Calculated properties

At the r2SCAN, with independent particles level, In2NTi2 (P-3m1, No. 164) shows an optical constant k of the film at 193 nm of 2.03 and a film n at 193 nm of 0.80.